Simulation summary

monoclinic Zn3PCl3 (Pm) by r2SCAN+rVV10 -> field gradient Vzz (P) -1.92 ×10²¹ V/m², field gradient's asymmetry (P) 0.57